Within r2SCAN, Mo2VW2 (No. 12) is found to have an E_form of -0.07 eV/atom. CsO6Ti3 (No. 12) was studied in PBEsol, where its E_form equals -2.94 eV/atom.